Calculated properties

According to r²SCAN and r²SCAN+rVV10, Mg3TeSe2 (Cc) (remark: signs depend on the cell's orientation) has an electronic contribution to the Pockels coefficient r33 of 1.18 pm/V, an electronic contribution to the Pockels coefficient r11 of -0.80 pm/V, an electronic contribution to the Pockels coefficient r62 of 0.80 pm/V, an electronic contribution to the Pockels coefficient r21 of 0.80 pm/V, an electronic contribution to the Pockels coefficient r42 of -0.57 pm/V and an electronic contribution to the Pockels coefficient r51 of -0.56 pm/V.
At the r²SCAN level, CsMoO3(IO3) (Pna21) (remark: signs depend on the cell's orientation) shows an electronic contribution to the Pockels coefficient r33 of 3.30 pm/V, an electronic contribution to the Pockels coefficient r42 of 1.23 pm/V, an electronic contribution to the Pockels coefficient r23 of 1.35 pm/V, an electronic contribution to the Pockels coefficient r51 of 0.39 pm/V and an electronic contribution to the Pockels coefficient r13 of 0.40 pm/V.
At the r²SCAN level, ordered HgGe0.5Si0.5P2 (No. 82) (remark: signs depend on the cell's orientation) shows an electronic contribution to the Pockels coefficient r63 of -4.30 pm/V, an electronic contribution to the Pockels coefficient r41 of -4.40 pm/V, an electronic contribution to the Pockels coefficient r51 of 0.47 pm/V and an electronic contribution to the Pockels coefficient r13 of 0.45 pm/V.
At the r²SCAN level, Ga2GeLi2S6 (No. 43) (remark: signs depend on the cell's orientation) shows an electronic contribution to the Pockels coefficient r51 of -1.77 pm/V, an electronic contribution to the Pockels coefficient r33 of 0.44 pm/V, an electronic contribution to the Pockels coefficient r13 of -1.67 pm/V, an electronic contribution to the Pockels coefficient r23 of 0.67 pm/V and an electronic contribution to the Pockels coefficient r42 of 0.71 pm/V.